When monoclinic La4Co2Si3Ge (Cm, #8) is calculated with r2SCAN, the unit cell volume (20 atoms) is 450.3 Å³. We ran PBEsol on gamma-TiAl and found that its unit cell volume is 31.55 Å³, its number of formula units Z is 1 and its volume per atom is 15.78 Å³. We ran r2SCAN on In7Te10 (R32) and found that its unit cell volume (hexagonal axes, 102 atoms) is 3876 Å³. We ran r2SCAN+D3(BJ) on monoclinic Al6P5Sb (C2, #5) and found that its unit cell volume (Z = 2) is 517.1 Å³.